indium titanate (Pnma, orthorhombic), point defect Sn_In, 4c site (0.17, 0.25, 0.74), most favorable growth conditions for this defect | r2SCAN with HSE06 band edges | formation energy with Fermi level at valence band top (charge +1): -3.06 eV | formation energy with Fermi level at valence band top (charge 0): 0.62 eV
MgZnO2 (R-3m, rhombohedral), point defect N_O, growth conditions giving the lowest defect formation energy | r2SCAN with HSE06 band edges | formation energy with Fermi level at valence band top (charge 0): 2.97 eV | formation energy with Fermi level at valence band top (charge -1): 4.86 eV
Li3TlTiS4 (P-43m, cubic), point defect Al_Ti, growth conditions giving the lowest defect formation energy | r2SCAN+rVV10 with HSE06 band edges (remark: further charges may be stable) | formation energy with Fermi level at valence band top (charge +1): 0.16 eV | formation energy with Fermi level at valence band top (charge 0): 0.84 eV | formation energy with Fermi level at valence band top (charge -1): 2.08 eV
HfTi3O8 (P-1, triclinic), point defect Cl_O, 2i, frac. coords. 0.42 0.63 0.65, growth conditions minimizing the defect's E_form | r2SCAN with HSE06 band edges (remark: further charges may be stable) | formation energy with Fermi level at valence band top (charge +1): -1.08 eV | formation energy with Fermi level at valence band top (charge 0): 2.44 eV
Sr5Al2Sb6 (Pnma), Sr vacancy, site 8d at 0.17 0.02 0.46, in the growth that favours it most | r2SCAN+rVV10 with HSE06 band edges (remark: further charges may be stable) | formation energy with Fermi level at valence band top (charge -2): 2.12 eV
α-Bi2O2(SeO3), point defect Zr_Bi, Wyckoff 8d, x = 0.11, y = 0.09, z = 0.47, optimal growth conditions for forming this defect | r2SCAN+rVV10 with HSE06 band edges (remark: further charges may be stable) | formation energy with Fermi level at valence band top (charge +1): -1.27 eV | formation energy with Fermi level at valence band top (charge -1): 5.75 eV
BiSbTe3 (P2/m), Te on Sb's site, in the growth that favours it most | r2SCAN+rVV10 with HSE06 band edges (remark: further charges may be stable) | formation energy with Fermi level at valence band top (charge +1): 0.28 eV | formation energy with Fermi level at valence band top (charge 0): 0.72 eV | formation energy with Fermi level at valence band top (charge -1): 1.08 eV
scandium sesquisulfide (C2/m, monoclinic), point defect Mn_Sc, Wyckoff position 2a at (0, 0, 0), chemical potentials most favourable to the defect | r2SCAN with HSE06 band edges | formation energy with Fermi level at valence band top (charge -1): 1.48 eV
tungstic oxide (P21/c, monoclinic), point defect Al_i, growth conditions giving the lowest defect formation energy | r2SCAN with HSE06 band edges (remark: further charges may be stable) | formation energy with Fermi level at valence band top (charge +3): -6.74 eV | formation energy with Fermi level at valence band top (charge +2): -3.80 eV | formation energy with Fermi level at valence band top (charge +1): -0.77 eV | formation energy with Fermi level at valence band top (charge 0): 2.30 eV
HfOS (P213), Cl on O's site, in the growth that favours it most | r2SCAN with HSE06 band edges | formation energy with Fermi level at valence band top (charge +1): -0.51 eV | formation energy with Fermi level at valence band top (charge 0): 3.22 eV
CdSiAsP (Cc, monoclinic), point defect Va_Cd, growth conditions giving the lowest defect formation energy | r2SCAN with HSE06 band edges | formation energy with Fermi level at valence band top (charge -2): 3.16 eV
LiCaTmF6 (P42nm, tetragonal), point defect Va_F, 4c site (0.2, 0.2, 0.51), most favorable growth conditions for this defect | r2SCAN with HSE06 band edges (remark: further charges may be stable) | formation energy with Fermi level at valence band top (charge +1): -6.64 eV | formation energy with Fermi level at valence band top (charge 0): 0.95 eV | formation energy with Fermi level at valence band top (charge -1): 9.29 eV